Computed values

Within r2SCAN meta-GGA, ZnBa3O in Pm-3m, #221 is found to have a volume of the conventional unit cell (5 atoms) of 163.2 Å³.
SnTi2N in R3m, #160 was studied in DFT (PBEsol), where its volume of the conventional unit cell (hexagonal axes) equals 167.8 Å³, its number of formula units Z equals 3 and its volume per atom equals 13.98 Å³.
Within HISS, CdCN2 in I-42d, #122 is found to have a volume of the conventional unit cell (Z = 8) of 536.0 Å³.
Within r2SCAN meta-GGA, Ta7Nb2Au4C6 in P2/m is found to have a volume of the conventional unit cell of 527.4 Å³, a number of atoms in the cell of 38 and a volume per atom of 13.88 Å³.
Bi2Tl3Cl9 in P321, #150 was studied in r2SCAN+rVV10, where its volume of the conventional unit cell (Z = 1) equals 437.9 Å³.
Within r2SCAN+rVV10, CuKO in I4/mmm, #139 is found to have a volume of the conventional unit cell of 458.9 Å³, a number of atoms in the cell of 24 and a volume per atom of 19.12 Å³.
ScAsO3 in R3m, #160 was studied in DFT (PBEsol), where its volume of the conventional unit cell (hexagonal axes, Z = 3) equals 216.1 Å³ and its volume per atom equals 14.41 Å³.
CaZrAs2O8 in C2/m was studied in HSE06 hybrid DFT, where its volume of the conventional unit cell (24 atoms) equals 347.0 Å³ and its volume per atom equals 14.46 Å³.
Within r2SCAN meta-GGA, Sn5Ra in P6/mmm, #191 is found to have a volume of the conventional unit cell of 189.7 Å³ and a number of formula units Z of 1.
Within r2SCAN meta-GGA, Re2La3N7 in Cmmm, #65 is found to have a volume of the conventional unit cell of 336.2 Å³ and a number of formula units Z of 2.
Within r2SCAN meta-GGA, Sn2Te3 in Pnma is found to have a volume of the conventional unit cell of 685.0 Å³ and a number of formula units Z of 4.
ordered Hg0.5Zn0.5S in P3m1, #156 was studied in DFT (PBEsol), where its volume of the conventional unit cell (4 atoms) equals 88.81 Å³.
Within r2SCAN+rVV10, CsNO3 in P31 is found to have a volume of the conventional unit cell (Z = 9) of 756.4 Å³ and a volume per atom of 16.81 Å³.
Within rSCAN, NbZrGe2Sb2 in P4mm, #99 is found to have a volume of the conventional unit cell (Z = 1) of 120.1 Å³.
TiSi in Cmmm, #65 was studied in DFT (PBEsol), where its volume of the conventional unit cell (4 atoms) equals 56.88 Å³ and its volume per atom equals 14.22 Å³.
Within PBE+D3(BJ), PtSTe in R3m, #160 is found to have a volume of the conventional unit cell (hexagonal axes, 9 atoms) of 183.8 Å³ and a volume per atom of 20.42 Å³.